DFT results

Mn₂FeSe₄ (No. 12) by DFT (r2SCAN) → mean atoms-in-molecules (AIM) charge on Mn 1.16 e, mean atoms-in-molecules (AIM) charge on Fe 1.07 e, mean atoms-in-molecules (AIM) charge on Se -0.85 e
CaLa₂YAs₄ (No. 10) by r²SCAN+rVV10 → unscreened Drude plasma energy 2.62 eV, minimum Drude plasma frequency over polarization directions 2.49 eV, lowest plasmon frequency 10.49 eV, solar absorptance of an opaque sample 65 %, daylight transmission at 10 nm thickness 55 %, spectral width of the indefinite-permittivity range 0.00 eV